Calculated properties

r2SCAN on a learned potential's paths run on Ba1 Hf1 O9 Si3 (P-6c2), migration of the barium interstitial, ion charge: 2, path: the easiest finished: migration barrier = 2.71 eV
r2SCAN+rVV10 with HSE06 band edges run on anti-Ruddlesden-Popper Ca4Sb2O, lithium replacing calcium, 4c site (0, 0.5, 0) finished: transition level above valence band (0/-1) = 0.01 eV, transition level below conduction band (0/-1) = 1.53 eV
DFT (PBEsol) run on Ag1 Pd3 Ta2 (Pm) finished: bulk modulus = 214 GPa
DFT (r2SCAN) run on TaNb2O6 (P21/c) finished: net moment = 0.0 μB per atom
DFT (r2SCAN) run on Ni4ZnGa3 (P4/mmm) finished: states at the Fermi level = 0.47 per eV per atom
DFT (r2SCAN) run on Ti4FeCo (P4/mmm) finished: energy of formation = -0.2 eV per atom
DFT (r2SCAN) run on Ti8InSb2 (C2/m) (remark: metallic, and in good metals electrons carry most of the heat) finished: bulk over shear modulus = 2.26, longitudinal sound speed = 5.23 km/s, transverse sound speed = 2.76 km/s, mean sound speed = 3.08 km/s, Debye temperature = 346 K, minimum lattice thermal conductivity = 0.85 W/(m K)
r2SCAN+rVV10 run on KTlCu2Br4 (I222) finished: field gradient Vzz (Cu) = -6.92 ×10²¹ V/m², field gradient's asymmetry (Cu) = 0.06, quadrupole coupling size (Cu) = 36.8 MHz, highest NQR line (Cu) = 18.4 MHz, field gradient Vzz (Br) = 19.4 ×10²¹ V/m², field gradient's asymmetry (Br) = 0.38
DFT (r2SCAN) run on In2 Ni9 W1 (P4/mmm) finished: absorption of a small sphere in water (400 to 700 nm) = 13 μm²/μm³, absorption of a small sphere in water (700 to 1350 nm) = 2.9 μm²/μm³
DFT (r2SCAN) run on La3 O1 (R-3c) finished: largest atomic moment = 0.12 μB, magnetisation = 0.00 T, size of the spin polarisation at Fermi level = 0.00 %
DFT (r2SCAN) run on C4 Na1 O12 Zn3 (R32) finished: field gradient Vzz (Na) = -0.69 ×10²¹ V/m², field gradient's asymmetry (Na) = 0.00, quadrupole coupling size (Na) = 1.74 MHz, highest NQR line (Na) = 0.870 MHz, field gradient Vzz (Zn) = 1.00 ×10²¹ V/m², field gradient's asymmetry (Zn) = 0.73
DFT (r2SCAN) run on Ca3Ag2Zn (P4/mmm) finished: plasma frequency = 5.96 eV, rms Fermi velocity = 6.46 ×10⁵ m/s, resistivity times mean free path = 10.4 ×10⁻¹⁶ Ω m², lowest plasma frequency = 5.85 eV, highest plasma frequency = 6.19 eV, resistivity times mean free path along best axis = 10.1 ×10⁻¹⁶ Ω m²
DFT (r2SCAN) run on Ag1 Mg4 Zn2 (R-3m) finished: unscreened plasma energy of free electrons = 6.94 eV, least unscreened plasma energy over polarisations = 6.53 eV, lowest plasmon = 10.89 eV, plasmonic quality −ε1/ε2 at 633 nm = 0.53, sunlight absorbed by an opaque piece = 24 %, daylight through a 10 nm film = 16 %
DFT (r2SCAN) run on Ag1 Ga4 Pd3 Sr2 (P-4m2) finished: reflectance (450 nm) = 65 %, reflectance (550 nm) = 72 %, reflectance (633 nm) = 75 %, reflectance (650 nm) = 76 %
DFT (r2SCAN) run on Sr2Cu3O4Cl2 (I4/mmm), (112) surface, ending in Sr over CuO2Cl2, from the bulk band edges finished: surface electron affinity = 3.2 eV
r2SCAN+SOC run on ordered ZnSiAs0.5P1.5 (C2), CB electrons finished: Seebeck coefficient at 900 K (doping 1e+18 per cm³) = -640 μV/K, Seebeck coefficient at 900 K (doping 1e+19 per cm³) = -443 μV/K, Seebeck coefficient at 900 K (doping 1e+20 per cm³) = -251 μV/K, Seebeck coefficient at 900 K (doping 1e+21 per cm³) = -101 μV/K
DFT (r2SCAN) run on Ru2Rh2Pt (P-3m1) finished: plasma frequency = 7.07 eV, rms Fermi velocity = 5.37 ×10⁵ m/s, resistivity times mean free path = 5.66 ×10⁻¹⁶ Ω m², lowest plasma frequency = 4.82 eV, highest plasma frequency = 7.97 eV, resistivity times mean free path along best axis = 4.53 ×10⁻¹⁶ Ω m²
hybrid DFT (HSE06) run on Cs2 H6 Na1 Y1 (Fm-3m) finished: calculated least direct gap = 4.00 eV, calculated band gap with spin-orbit coupling = 3.93 eV
r2SCAN+U run on Co1 F6 Np1 (R-3m) finished: sizes of spin moments (with spin-orbit coupling, Co) = 2.64 μB, sizes of spin moments (with spin-orbit coupling, Np) = 2.48 μB, net spin moment (with spin-orbit coupling) = 5.87 μB per formula unit
r2SCAN+rVV10 run on S6 Sc2 Tl2 U1 (C2/m) finished: energy of formation = -1.6 eV per atom
r2SCAN+rVV10 run on thorium nitride iodide (P4/nmm) finished: rms displacement at 298 K (Th, c) = 0.091 Å, rms displacement at 298 K (Th, perpendicular to c) = 0.065 Å, rms displacement at 298 K (N, c) = 0.104 Å, rms displacement at 298 K (N, perpendicular to c) = 0.071 Å, rms displacement at 298 K (I, c) = 0.108 Å, rms displacement at 298 K (I, perpendicular to c) = 0.112 Å
DFT (r2SCAN) run on TaVRh (Amm2) finished: volume = 15 Å³ per atom
DFT (r2SCAN) run on Ba1 Ga2 Sr4 (Cmmm) finished: density = 3.54 g/cm³
DFT (r2SCAN) run on Ca6 Hf1 S8 (Fm-3m) finished: shear modulus = 37.8 GPa, Young's modulus = 92.3 GPa, Poisson ratio = 0.22, density = 3.11 g/cm³, hydrostatic bulk modulus = 55.1 GPa, universal anisotropy index = 0.18
DFT (r2SCAN) run on Cr1 Cu1 Pt6 (Fm-3m) finished: nearest neighbours (Cr–Pt) = 2.75 Å, nearest neighbours (Pt–Cu) = 2.75 Å
hybrid DFT (HSE06) run on O9 Sb2 Si3 (P63/m) finished: calculated band gap = 5.5 eV
DFT (r2SCAN) run on MgNi4Sn5 (C2/m) finished: electrons per atom (filled shells, Ni 3d) = 9.0, band centre from the Fermi level (filled shells, Ni 3d) = -2.22 eV, electrons per atom (filled shells, Sn 5s) = 1.5, band centre from the Fermi level (filled shells, Sn 5s) = -8.20 eV, electrons per atom (filled shells, Sn 5p) = 2.9, band centre from the Fermi level (filled shells, Sn 5p) = -4.19 eV
hybrid DFT (HSE06) run on CdAlSbSe (R3m), (11-20) surface, ending in CdAlSbSe over CdAlSbSe, from the bulk band edges finished: surface ionization energy = 5.4 eV
DFT (r2SCAN) run on Ba1 Pd3 Zn2 (P6/mmm) finished: quadrupole coupling size (Pd) = 173 MHz, highest NQR line (Pd) = 51.9 MHz, field gradient Vzz (Zn) = -7.42 ×10²¹ V/m², field gradient's asymmetry (Zn) = 0.00, quadrupole coupling size (Zn) = 21.9 MHz, highest NQR line (Zn) = 6.56 MHz
hybrid DFT (HSE06) run on ordered In0.875Ga0.125AsF6 (R-3) finished: calculated band gap = 4.7 eV
DFT (LDA) run on Al1 B1 N2 (R3m), -0.75% [0001] uniaxial strain finished: calculated band gap = 3.0 eV
hybrid DFT (HSE06) run on cubic Y2O3 (Ia-3), Si on Y's site next to Si on Y's site (remark: the host may rearrange around Si_Y–Si_Y(0)) finished: binding energy (positive if they attract) (between neutral defects) = 1.67 eV